Computed values

* MnFeGe (P-3m1), (0001) surface, ending in Ge over Fe: DFT-r2SCAN work function φ 4.60 eV
* Ba₂Pt₅B₄ (C2/m): DFT-r2SCAN absorption cross section per particle volume (C_abs/V) for a small sphere immersed in water, 400 to 700 nm 16 μm²/μm³, absorption cross section per particle volume (C_abs/V) for a small sphere immersed in water, 700 to 1350 nm 7.1 μm²/μm³
* c-BN: r2SCAN with independent particles and HSE06's gap, where absorption reaches 1 per μm (remark: by direct transitions alone, 4.84 eV above the indirect gap) absorption onset (α = 1 μm⁻¹) 10.65 eV
* orthorhombic Sr₃P₄ (110) covered by orthorhombic perovskite SrRuO₃ (010): r2SCAN+rVV10 (remark: this method failed a lab check: work of separation) work of separation W_sep 2.59 J/m2